Computed values

[r²SCAN] LaFe6Co6B6 [R-3m]: volume of the unit cell (hexagonal axes, 57 atoms) = 592.8 Å³
[DFT-LDA] CsSrH3 [Pm-3m]: volume of the conventional unit cell = 105.2 Å³, number of atoms in the cell = 5, volume per atom = 21.04 Å³
[r²SCAN] TiMo5Ge2 [P-4m2]: cell volume V = 120.2 Å³, number of atoms in the cell = 8
[PET-OMAD-S (machine-learned potential)] Ga5As2Sb3 [R3m]: unit cell volume (hexagonal axes) = 785.2 Å³, number of formula units Z = 3
[r²SCAN] zinc molybdate [I-4]: unit cell volume = 299.5 Å³, number of formula units Z = 2, volume per atom = 24.96 Å³
[MACE-MPA-0 (machine-learned potential)] Y3GaAlN5 [Cm]: cell volume = 257.9 Å³, number of atoms in the cell = 20, volume per atom = 12.89 Å³
[HSE06+D3] ClF [P21/c]: unit cell volume = 171.5 Å³, number of formula units Z = 4, volume per atom = 21.44 Å³
[r²SCAN] Mn3RhN [Pm-3m] (remark: doubtful): volume of the conventional unit cell (5 atoms) = 51.72 Å³, volume per atom = 10.34 Å³
[PBE+D3(BJ)] NaLi3Cl4 [Pm-3m]: cell volume = 141.1 Å³, number of formula units Z = 1
[r²SCAN] KEu(SO4)F [P-1]: volume of the conventional unit cell (16 atoms) = 243.0 Å³
[PBE+D3(BJ)] TaWSe4 [P-6m2]: cell volume V (Z = 1) = 123.2 Å³
[r²SCAN] In4SbPBi2 [I-4]: unit-cell volume = 544.9 Å³, number of atoms in the cell = 16, volume per atom = 34.06 Å³
[PET-OMAD-S (machine-learned potential)] Sr2AuGe [Amm2]: unit cell volume = 230.2 Å³, number of atoms in the cell = 8
[rev-vdW-DF2] HfZrS2Te2 [C2/m]: conventional cell volume = 308.4 Å³, number of formula units Z = 2
[r²SCAN] Sc2MoFe3 [P63/mmc]: volume of the unit cell = 184.6 Å³, number of formula units Z = 2, volume per atom = 15.38 Å³
[r2SCAN+rVV10] Tl2AgTaS4 [Fddd]: unit cell volume (64 atoms) = 1708 Å³, volume per atom = 26.68 Å³